formula	space group	theory	remark	result
Ti9Hf3K4N16	No. 6	r2SCAN	-	magnetic moment 0.00 μB per formula unit
monoclinic Cr3Te4	-	PBE	-	magnetic moment 10.00 μB/formula unit
CrAgF4	No. 14	HSE06	the magnetic order is undecided	net moment 0.00 μB/formula unit
CaCuAs2	Pnma	r2SCAN	-	magnetic moment per formula unit 0.00 μB
Si37C35	No. 156	r2SCAN	-	net moment per formula unit 0.00 μB
Sr4N2HBr	No. 166	HSE06	-	magnetic moment 0.00 μB per formula unit
Pt6RuNi	No. 12	r2SCAN	-	total magnetic moment 4.37 μB per formula unit
MoVCrO7	No. 2	HSE06	-	net magnetisation per formula unit 0.00 μ_B